Simulation summary

Task: estimate the r2SCAN+U result for a random alloy of Ta2V0.5Cr0.5O6 (space group P42/mnm).
Answer: average V–O nearest-neighbor distance 2.13 Å and average Cr–O nearest-neighbor distance 2.13 Å

Q: What does r2SCAN meta-GGA give for a randomly mixed alloy of Sn0.619Si0.381O2 (space group No. 136)?
A: The average Sn–O nearest-neighbor distance is 2.05 Å and the average Si–O nearest-neighbor distance is 1.84 Å.